A (01-111) slab of LiNbO2 (R3m, no. 160) (terminated by O over Li, from the bulk band edges) was studied in HSE06 hybrid DFT, where its E_vac − E_CBM equals 1.19 eV.